| Formula | Symmetry | Theory | p-type zT_max at 900 K with κ$_{lat}$ extrapolated from 300 K |
|---|---|---|---|
| BaSn3S4 | Pm | derived from AMSET without the carriers' screening of phonons (r2SCAN's bands fitted to HSE06's, with spin-orbit coupling), and from the phonons' Boltzmann equation (r2SCAN+rVV10) | 0.711 |